First-principles data

Q: What does DFT (PBE) give for zircon-type LuPO4?
A: The volume of the unit cell is 282.9 Å³ and the number of formula units Z is 4.

Q: What does DFT (PBE) give for ZnHg4S5 (R3m, No. 160)?
A: The unit cell volume (hexagonal axes) is 764.2 Å³ and the number of formula units Z is 3.